| Formula | Symmetry | Theory | Result |
|---|---|---|---|
| NaYBi6 | P4/mmm, No. 123 | PET-OMAD-S (machine-learned potential) | unit cell volume (8 atoms) 233.0 Å³ |
| MgCdTe2 | P3m1 | PET-OMAD-S (machine-learned potential) | unit cell volume (4 atoms) 135.2 Å³; volume per atom 33.81 Å³ |
| PtSn2 | I4/mmm, No. 139 | PBE+D3(BJ) | unit cell volume (Z = 2) 129.0 Å³ |
| ordered Ta0.5Nb0.5C | P-6, No. 174 | PET-OMat-S (machine-learned potential) | unit cell volume (12 atoms) 148.4 Å³; volume per atom 12.37 Å³ |